First-principles data

At the PET-MAD-S 1.6 (machine-learned potential) level, TaWZr2C4 (R-3m) shows a unit cell volume (hexagonal axes, 24 atoms) of 282.6 Å³ and a volume per atom of 11.78 Å³.